Crystal, Symmetry, Method, Result
Ti₆TaIr₅, No. 71, r²SCAN, free-carrier plasma energy without interband screening 4.02 eV; minimum unscreened plasma energy over polarizations 3.10 eV; lowest plasmon excitation energy 12.60 eV; plasmonic figure of merit −ε′/ε″ at 633 nm 0.02; absorptance averaged over the solar spectrum in the opaque limit 38 %; luminous transmittance T_lum for a 10 nm thin film 15 %
Fe₂AuAl, No. 99, r²SCAN, free-carrier plasma energy without interband screening 5.91 eV; minimum unscreened plasma energy over polarizations 5.55 eV; lowest plasmon excitation energy 16.13 eV; plasmonic figure of merit −ε′/ε″ at 633 nm 0.14; absorptance averaged over the solar spectrum in the opaque limit 35 %; luminous transmittance T_lum for a 10 nm thin film 27 %
CuIn₃Ga₃Ge₂, No. 189, r²SCAN, free-carrier plasma energy without interband screening 7.04 eV; lowest plasmon excitation energy 13.35 eV; plasmonic figure of merit −ε′/ε″ at 633 nm 1.2; absorptance averaged over the solar spectrum in the opaque limit 17 %; luminous transmittance T_lum for a 10 nm thin film 9 %; hyperbolic bandwidth 0.00 eV
Mg6ZnSn, P4/mmm, r²SCAN, free-carrier plasma energy without interband screening 6.97 eV; lowest plasmon excitation energy 11.95 eV; plasmonic figure of merit −ε′/ε″ at 633 nm 1.2; absorptance averaged over the solar spectrum in the opaque limit 20 %; luminous transmittance T_lum for a 10 nm thin film 17 %; hyperbolic bandwidth 0.00 eV
Ta₃SiN₄, No. 221, r²SCAN, free-carrier plasma energy without interband screening 8.97 eV; lowest plasmon excitation energy 21.76 eV; plasmonic figure of merit −ε′/ε″ at 633 nm 0.93; absorptance averaged over the solar spectrum in the opaque limit 22 %; luminous transmittance T_lum for a 10 nm thin film 24 %; ⟨ε2^inter⟩ (800–2500 nm) 25
antiperovskite Mn₃PdN, No. 221, r²SCAN, free-carrier plasma energy without interband screening 3.12 eV; lowest plasmon excitation energy 10.83 eV; absorptance averaged over the solar spectrum in the opaque limit 49 %; luminous transmittance T_lum for a 10 nm thin film 30 %; ⟨ε2^inter⟩ (800–2500 nm) 28
Y₂Ni₃PtGa₄, No. 115, r²SCAN, free-carrier plasma energy without interband screening 4.34 eV; minimum unscreened plasma energy over polarizations 3.13 eV; lowest plasmon excitation energy 14.50 eV; plasmonic figure of merit −ε′/ε″ at 633 nm 0.37; absorptance averaged over the solar spectrum in the opaque limit 37 %; luminous transmittance T_lum for a 10 nm thin film 31 %
Mg₂Rh₅GaP₂, No. 127, r²SCAN, free-carrier plasma energy without interband screening 3.94 eV; minimum unscreened plasma energy over polarizations 2.36 eV; lowest plasmon excitation energy 19.89 eV; plasmonic figure of merit −ε′/ε″ at 633 nm 0.03; absorptance averaged over the solar spectrum in the opaque limit 44 %; luminous transmittance T_lum for a 10 nm thin film 31 %
Zr₃Rh₂Ga₄, No. 174, r²SCAN, free-carrier plasma energy without interband screening 2.75 eV; minimum unscreened plasma energy over polarizations 1.91 eV; lowest plasmon excitation energy 15.64 eV; absorptance averaged over the solar spectrum in the opaque limit 44 %; luminous transmittance T_lum for a 10 nm thin film 19 %; hyperbolic bandwidth 0.00 eV
SrMo₄O₁₂, No. 229, r²SCAN+U, free-carrier plasma energy without interband screening 4.22 eV; lowest plasmon excitation energy 1.72 eV; transparency window width above the plasmon energy 0.97 eV; absorptance averaged over the solar spectrum in the opaque limit 51 %; luminous transmittance T_lum for a 10 nm thin film 94 %; ⟨ε2^inter⟩ (800–2500 nm) 0.73
MgCu₅, No. 65, r²SCAN, free-carrier plasma energy without interband screening 8.37 eV; minimum unscreened plasma energy over polarizations 8.05 eV; lowest plasmon excitation energy 9.87 eV; plasmonic figure of merit −ε′/ε″ at 633 nm 2.8; absorptance averaged over the solar spectrum in the opaque limit 19 %; luminous transmittance T_lum for a 10 nm thin film 48 %
Sr₃AlV₂O₉, No. 164, r²SCAN+U, free-carrier plasma energy without interband screening 1.75 eV; minimum unscreened plasma energy over polarizations 1.20 eV; lowest plasmon excitation energy 1.02 eV; transparency window width above the plasmon energy 1.25 eV; absorptance averaged over the solar spectrum in the opaque limit 78 %; luminous transmittance T_lum for a 10 nm thin film 81 %
MoCo₃Al₂, No. 123, r²SCAN, free-carrier plasma energy without interband screening 4.12 eV; minimum unscreened plasma energy over polarizations 3.17 eV; lowest plasmon excitation energy 20.91 eV; absorptance averaged over the solar spectrum in the opaque limit 44 %; luminous transmittance T_lum for a 10 nm thin film 22 %; hyperbolic bandwidth 0.00 eV
Ca8RhIn2, C2/m, r²SCAN, free-carrier plasma energy without interband screening 2.03 eV; minimum unscreened plasma energy over polarizations 1.78 eV; lowest plasmon excitation energy 10.02 eV; plasmonic figure of merit −ε′/ε″ at 633 nm 0.42; absorptance averaged over the solar spectrum in the opaque limit 44 %; luminous transmittance T_lum for a 10 nm thin film 36 %
manganese diselenide (MnSe₂), No. 64, r²SCAN+rVV10, free-carrier plasma energy without interband screening 2.02 eV; minimum unscreened plasma energy over polarizations 1.85 eV; lowest plasmon excitation energy 6.02 eV; absorptance averaged over the solar spectrum in the opaque limit 55 %; luminous transmittance T_lum for a 10 nm thin film 33 %; hyperbolic bandwidth 0.00 eV
La₂NiAuC, No. 123, r²SCAN, free-carrier plasma energy without interband screening 4.39 eV; minimum unscreened plasma energy over polarizations 3.94 eV; lowest plasmon excitation energy 10.35 eV; plasmonic figure of merit −ε′/ε″ at 633 nm 0.14; absorptance averaged over the solar spectrum in the opaque limit 44 %; luminous transmittance T_lum for a 10 nm thin film 34 %